Formula & Symmetry & Functional & Remark & Result \\
\hline
MoCo$_{4}$Pt & F$\bar{4}$3m & PBEsol & - & conventional cell volume 278.7 Å³; number of atoms in the cell 24 \\
Ag5Si2 & Cmcm & r2SCAN & - & conventional cell volume 486.1 Å³; number of atoms in the cell 28 \\
Na2CoFeF8 & Cmmm & r2SCAN+U & - & conventional cell volume (Z = 2) 304.8 Å³ \\
Y2NBi & P4/nmm & AM05 & - & conventional cell volume (Z = 2) 182.4 Å³; volume per atom 22.80 Å³ \\
SiS2-type beryllium dibromide & - & SCAN & - & conventional cell volume (Z = 4) 334.3 Å³; volume per atom 27.86 Å³ \\
Li$_{2}$SmCuAs$_{2}$ & P3m1 & r2SCAN & - & conventional cell volume (Z = 1) 103.0 Å³ \\
La$_{8}$InAl$_{7}$O$_{24}$ & Pm$\bar{3}$m & HSE06 & - & conventional cell volume 446.4 Å³; number of atoms in the cell 40 \\
HfTiN$_{2}$ & P4/mmm & rev-vdW-DF2 & - & conventional cell volume 42.51 Å³; number of formula units Z 1; volume per atom 10.63 Å³ \\
W$_{2}$CuAl$_{5}$ & P4/mmm & r2SCAN & - & conventional cell volume (Z = 1) 115.8 Å³ \\
silver metasilicate (Ag$_{2}$SiO$_{3}$) & P2$_{1}$2$_{1}$2$_{1}$ & r2SCAN & - & conventional cell volume 322.5 Å³; number of formula units Z 4 \\
mawsonite Cu$_{6}$Fe$_{2}$SnS$_{8}$ & - & PET-OMat-S (machine-learned potential) & not the ground state & conventional cell volume (17 atoms) 304.0 Å³; volume per atom 17.88 Å³ \\
Ti$_{3}$NbZn$_{2}$ & P4/mmm & PBEsol & - & conventional cell volume 93.84 Å³; number of formula units Z 1 \\
HfVF$_{6}$ & Fm$\bar{3}$m & HSE06 & - & conventional cell volume (32 atoms) 543.0 Å³; volume per atom 16.97 Å³ \\
KGeBrCl2 & Pna21 & r2SCAN & - & conventional cell volume (20 atoms) 605.4 Å³ \\
gamma-TiAl & P4/mmm & PBEsol & - & conventional cell volume 31.54 Å³; number of formula units Z 1 \\
Sc4P3Se & Pm-3m & r2SCAN+SOC & - & conventional cell volume 152.7 Å³; number of atoms in the cell 8 \\